LDA predicts that Sn2GePb2 (Imm2) has a unit cell volume of 682.8 Å³ and a number of formula units Z of 4. PET-OMat-S (machine-learned potential) gives Ir6FeNb (P-6m2) (remark: not the ground state) a unit cell volume of 117.0 Å³ and a number of atoms in the cell of 8. r2SCAN predicts that Zn4Au4Rb (I4/m) has a unit cell volume of 380.0 Å³ and a number of formula units Z of 2. r2SCAN gives ZrTa2N4 (Cmcm) a unit cell volume of 313.0 Å³ and a number of formula units Z of 4. SCAN gives Rh2Pt (I4/mmm) a unit cell volume (Z = 2) of 83.67 Å³ and a volume per atom of 13.95 Å³. PBEsol predicts that stannite CdAg2GeSe4 has a unit cell volume (Z = 2) of 411.1 Å³. MACE-MPA-0 (machine-learned potential) predicts that CoMnAs (P4/nmm) has a unit cell volume (Z = 2) of 82.23 Å³ and a volume per atom of 13.71 Å³. rVV10 gives WZrSSe3 (P3m1) a unit cell volume of 136.9 Å³, a number of formula units Z of 1 and a volume per atom of 22.82 Å³. PBEsol predicts that Sc2Fe3RuC2P2 (Cm) has a unit cell volume of 238.8 Å³, a number of formula units Z of 2 and a volume per atom of 11.94 Å³. MACE-MPA-0 (machine-learned potential) gives ordered Zr0.5Hf0.5O2 (I41/a) a unit cell volume of 277.0 Å³ and a number of atoms in the cell of 24. MACE-MPA-0 (machine-learned potential) predicts that ordered Ca4Zn0.5Cd0.5O5 (R-3m) has a unit cell volume (hexagonal axes) of 816.9 Å³, a number of atoms in the cell of 60 and a volume per atom of 13.62 Å³. r2SCAN predicts that beta-FeB has a unit cell volume of 65.04 Å³ and a number of formula units Z of 4. r2SCAN+D3(BJ) predicts that ZrOHI (R-3m) has a unit cell volume (hexagonal axes, 24 atoms) of 381.6 Å³. r2SCAN predicts that Sn3MgSr (I-4m2) has a unit cell volume of 298.0 Å³ and a number of formula units Z of 2. MACE-MPA-0 (machine-learned potential) gives PdPt3Mn (Imm2) (remark: not the ground state) a unit cell volume (10 atoms) of 152.8 Å³. r2SCAN gives V2Nb3Ge (P21/m) a unit cell volume of 770.4 Å³ and a number of formula units Z of 8.